crystal; space group; functional; result
tetragonal Pt2ZnAl; P4/mmm, No. 123; r2SCAN; "minimum platinum–aluminum bond distance d_min 2.67 angstrom; minimum platinum–zinc bond distance d_min 2.67 angstrom"
orthorhombic KLaF4 (potassium lanthanum fluoride); Pnma, No. 62; r2SCAN; "minimum lanthanum–fluorine bond distance d_min 2.34 angstrom; minimum potassium–fluorine bond distance d_min 2.61 angstrom"
C10H14ClMnN5O5; P-1; r2SCAN+rVV10; minimum manganese–oxygen bond distance d_min 2.13 angstrom
MnSbTe; P21/c; r2SCAN+rVV10; "minimum manganese–antimony bond distance d_min 2.79 angstrom; minimum manganese–tellurium bond distance d_min 2.81 angstrom"
trigonal Ba3SrMo2O9; P-3m1, No. 164; r2SCAN+U; "minimum molybdenum–oxygen bond distance d_min 1.88 angstrom; minimum strontium–oxygen bond distance d_min 2.39 angstrom; minimum barium–oxygen bond distance d_min 2.82 angstrom"
monoclinic Sr4InP; C2/c, No. 15; r2SCAN; "minimum strontium–phosphorus bond distance d_min 3.02 angstrom; minimum strontium–indium bond distance d_min 3.46 angstrom"
monoclinic TlHgRu2O8; C2/m, No. 12; r2SCAN; "minimum ruthenium–oxygen bond distance d_min 1.73 angstrom; minimum mercury–oxygen bond distance d_min 2.33 angstrom; minimum thallium–oxygen bond distance d_min 2.70 angstrom"
Ba6NiAu3; P21/c; r2SCAN; "minimum barium–nickel bond distance d_min 2.99 angstrom; minimum barium–gold bond distance d_min 3.18 angstrom"
trigonal Sr6Rh2Pt; P-31m, No. 162; r2SCAN; "minimum strontium–rhodium bond distance d_min 2.96 angstrom; minimum strontium–platinum bond distance d_min 3.06 angstrom"
rhombohedral La2YAg2Al7; R-3m, No. 166; r2SCAN; "minimum silver–aluminum bond distance d_min 2.67 angstrom; distance between nearest aluminum atoms 2.76 angstrom; minimum yttrium–silver bond distance d_min 3.26 angstrom; minimum lanthanum–aluminum bond distance d_min 3.28 angstrom"
cubic Mn2GaS4; Fd-3m, No. 227; r2SCAN; "minimum gallium–sulfur bond distance d_min 2.31 angstrom; minimum manganese–sulfur bond distance d_min 2.50 angstrom"
orthorhombic YRuIr; Imma, No. 74; r2SCAN; "distance between nearest ruthenium atoms 2.58 angstrom; minimum ruthenium–iridium bond distance d_min 2.67 angstrom; minimum yttrium–iridium bond distance d_min 3.06 angstrom"